First-principles data

formula	symmetry	functional	V/N [Å3/atom]
NbPd4Pt4	I4/mmm	r2SCAN	15.3